Computed values

Calculations on Sr2Pt3LiSb4 (P-4m2) with mBEEF (remark: doubtful: it includes the strain energy of another functional's geometry) yield a formation energy of -0.95 eV per atom.